Computed values

r²SCAN predicts that CuAgAu4 in Cmmm has a partial DOS of Cu 3d states at E_F per eV and Cu atom of 0.11, a partial DOS of Ag 4d states at E_F per eV and Ag atom of 0.059 and a partial DOS of Au 5d states at E_F per eV and Au atom of 0.076.